[r²SCAN] ZrCrAs2 (space group P-3m1): ⟨V_Bader⟩(Zr) = 14.6 Å³, ⟨V_Bader⟩(Cr) = 11.3 Å³, ⟨V_Bader⟩(As) = 24.6 Å³